Simulation summary

When YCo (R-3m) is calculated with r2SCAN, the maximum local moment m_max is 1.61 μ_B, the net magnetization is 0.00 T, the absolute spin polarisation at the Fermi level is 0.00 % and the energy of the lowest non-ferromagnetic order relative to the ferromagnetic state is -33 meV per magnetic atom. Measurements on YCo (amorphous) find a saturation moment per atom of 0.3 μB (film, 4.2 K).
When monoclinic InZnKCl4 (P21/m) is calculated with HSE06, the theoretical minimum direct energy gap is 4.72 eV and the theoretical electronic band gap E_g with SOC included is 4.40 eV.
We ran r2SCAN on triclinic Al11W4 (P-1) and found that its 450 nm reflectance is 47 %, its 550 nm reflectance is 47 %, its 633 nm reflectance is 47 % and its 650 nm reflectance is 47 %.
We ran r2SCAN+rVV10 on Fd-3m Si(111) on Fd-3m Ge(111) and found that its minimum distance across the interface d_min is 2.40 Å.
When trigonal ThInRbBr6 (P-31c) is calculated with r2SCAN+rVV10, the atomic volume is 41.0 Å³ per atom.
We ran r2SCAN with HSE06 band edges on the point defect v_Zn in orthorhombic ZnMgO2 (Pmc21) (remark: further charges may be stable) and found that its free-to-bound emission linewidth at room temperature (electron capture in charge state -1) is 0.58 eV.
We ran r2SCAN+rVV10 on triclinic C19H14Au2Cl2NP (P-1) and found that its minimum hydrogen–carbon bond distance d_min is 1.08 Å, its minimum nitrogen–carbon bond distance d_min is 1.16 Å, its nearest-neighbour spacing d(C–C) is 1.39 Å, its minimum carbon–phosphorus bond distance d_min is 1.80 Å, its minimum gold–carbon bond distance d_min is 1.90 Å and its minimum gold–phosphorus bond distance d_min is 2.23 Å.
When H vacancy in hydrogenated amorphous silicon, with 10% H (mean over sites) is calculated with HSE06 (remark: this method missed its lab check in oxides; a learned potential made the glass), the 0 → -1 charge transition level above the valence band top, atoms fixed in the relaxed structure of charge state 0 is 1.14 eV and the vertical transition level (0 → -1), depth below the conduction band minimum is 0.32 eV.
When the ML GeSe/ZrTe2 interface is calculated with r2SCAN+rVV10, the ideal work of separation (unrelaxed) is 0.313 J/m², the equilibrium interlayer distance d_eq is 3.404 Å, the WF of the contact is 5.024 eV and the ΔE_vac on adding the sheet is -0.077 eV.
We ran r2SCAN+rVV10 on a film of W(110) (Im-3m) on YF3(010) (Pnma) (remark: this method failed a lab check: work of separation) and found that its work per unit area to separate the interface into two free surfaces is 0.83 J/m².
When FeSn3(PO4)6 (R3) is calculated with r2SCAN+U, the mean Fe spin magnetic moment including the spin polarization it induces is 8 μ_B.
We ran r2SCAN+U on CoAl2O4 (Fd-3m) and found that its mean Co spin magnetic moment including the spin polarization it induces is 3 μ_B.